Simulation summary

r2SCAN predicts that tin(IV) fluoride (I4/mmm, tetragonal) has an average discharge voltage to a 1.5 V cutoff vs. Li metal of 3.06 V, a specific capacity for lithium down to 1.5 V of 551 mAh/g and a volume change on Li uptake down to 1.5 V of 51 %.